{"compound": "monoclinic ordered CdTe0.25S0.5Se0.25", "space_group": "Cm, #8", "method": "GGA-PBEsol", "volume of the unit cell (16 atoms) [Å³]": 445.3, "volume per atom [Å³]": 27.83}